Calculated properties

- CdIr2Se4 in Fd-3m: r2SCAN meta-GGA E_form -0.48 eV atom⁻¹
- Zr6Al5C9 in P63/mmc: r2SCAN+rVV10 transparency bandwidth above the lowest plasmon energy 0.00 eV, hyperbolic bandwidth 0.61 eV, CIELAB chroma C*_ab 16, CIE L* 62, CIE a* 16, CIE 1976 colour parameter b* 1
- double perovskite Cs2NaScCl6 in Fm-3m: HSE06 hybrid DFT calculated band-gap energy 5.56 eV
- kesterite Ag2ZnSnTe4, p-type conduction: HSE06 + SOC S (900 K, doping 1e+18 cm⁻³) 378 uV/K, S (900 K, doping 1e+19 cm⁻³) 397 uV/K, S (900 K, doping 1e+20 cm⁻³) 216 uV/K, S (900 K, doping 1e+21 cm⁻³) 83 uV/K
- Sc7Rh2Se2 in Imm2: r2SCAN meta-GGA principal EFG component V_zz at the Rh site 13.7 ×10²¹ V/m², asymmetry parameter η of the Rh EFG tensor 0.92
- Te3SeO8 in P-1, n-type conduction: HSE06 + SOC S (600 K, doping 1e+18 cm⁻³) -671 uV/K, S (600 K, doping 1e+19 cm⁻³) -473 uV/K, S (600 K, doping 1e+20 cm⁻³) -279 uV/K, S (600 K, doping 1e+21 cm⁻³) -113 uV/K
- nickel(III) sulfide in R-3: DFT (PBEsol) lowest Γ-point phonon frequency excluding acoustic modes (imaginary reported as negative) 125.8 cm⁻¹
- Bi25FeO39 in R3: r2SCAN+U shifted to the HSE06 gap refractive index at 589 nm (E ⊥ c) 2.47, c-axis refractive index at 589 nm 2.48